- Ni5PbGeBi (space group I4mm): r2SCAN+rVV10 unit cell volume 258.9 Å³, number of formula units Z 2
- Tl10Se4S (space group P4/n): HSE06+D3 unit cell volume 879.0 Å³, number of formula units Z 2
- Zn2SSe (space group P3m1): LDA unit cell volume 242.8 Å³, number of formula units Z 3
- ZrCo2Ge (space group Fm-3m): r2SCAN unit cell volume (16 atoms) 219.8 Å³
- LaH3 (space group Fm-3m): PBEsol unit cell volume (Z = 4) 166.4 Å³
- rock-salt SnSe (space group Fm-3m): r2SCAN unit cell volume (8 atoms) 217.7 Å³, volume per atom 27.21 Å³
- Cu15La16NaSb32 (space group I-42m): r2SCAN+rVV10 unit cell volume 3194 Å³, number of formula units Z 2
- ZnBeSe2 (space group R3m): PBE unit cell volume (hexagonal axes, 12 atoms) 245.2 Å³
- Al2NiTi (space group Pmc21): PBEsol unit cell volume 112.5 Å³, number of formula units Z 2, volume per atom 14.07 Å³
- Sn2Ge3Si3 (space group Pm): PBE unit cell volume 202.6 Å³, number of formula units Z 1, volume per atom 25.33 Å³
- Ta2CuLaO7Br (space group P4/mmm): r2SCAN+U unit cell volume 177.7 Å³, number of formula units Z 1
- ZnHg2Mg2Te5 (space group Cm): PET-OMat-S (machine-learned potential) unit cell volume (20 atoms) 687.0 Å³, volume per atom 34.35 Å³
- RuHfSi (space group Pnma): PET-OMAD-S (machine-learned potential) unit cell volume 185.6 Å³, number of formula units Z 4
- VAlMg2N4 (space group I-4): r2SCAN+rVV10 unit cell volume (16 atoms) 184.6 Å³, volume per atom 11.54 Å³
- V3SiN (space group Cmcm): r2SCAN unit cell volume 224.8 Å³, number of atoms in the cell 20
- Sn3STe2 (space group P-3m1): PBE unit cell volume (Z = 1) 180.2 Å³
- Na2PSeS2 (space group C2/m): r2SCAN unit cell volume (Z = 4) 565.4 Å³
- Re3TaN6 (space group P63/mcm): r2SCAN unit cell volume 220.2 Å³, number of atoms in the cell 20
- FeAsSe (space group P213): r2SCAN unit cell volume 200.8 Å³, number of formula units Z 4
- Sb2CuCS2 (space group P3m1): SevenNet-0 (machine-learned potential) (remark: doubtful: it relaxed to a cell whose proportions differ from the given one's by over 8%) unit cell volume (Z = 1) 113.0 Å³
- ZrSr2CN4 (space group C2/m): PBE unit cell volume (16 atoms) 223.3 Å³, volume per atom 13.96 Å³
- MgSrC4 (space group Cmmm): PBEsol unit cell volume (Z = 2) 199.7 Å³, volume per atom 16.64 Å³
- AuCu3Lu4O12 (space group Pm): r2SCAN unit cell volume 238.0 Å³, number of atoms in the cell 20
- ZrIn (space group P4/mmm): r2SCAN+rVV10 unit cell volume (2 atoms) 43.36 Å³, volume per atom 21.68 Å³
- Al4N3P (space group Cm): PET-OMat-S (machine-learned potential) unit cell volume 205.5 Å³, number of formula units Z 2
- Fe2TiSr3O9 (space group P4/mmm): PBEsol unit cell volume (Z = 1) 168.1 Å³
- stishovite (SiO2) (space group P42/mnm): non-SCC DFTB (tight binding) unit cell volume 44.88 Å³, number of atoms in the cell 6
- Nb4Sr3O8Te (space group C2/m): PBEsol unit cell volume 982.4 Å³, number of formula units Z 4
- Zr3Fe2Au (space group P4/mmm): PBEsol unit cell volume 99.57 Å³, number of formula units Z 1
- PbAg (space group Pm-3m): PBEsol unit cell volume 45.42 Å³, number of atoms in the cell 2
- Th3Ni3Sn4 (space group I-43d): r2SCAN unit cell volume 900.4 Å³, number of formula units Z 4
- Ir4BaKSb4 (space group Cmmm): r2SCAN+rVV10 unit cell volume (20 atoms) 490.2 Å³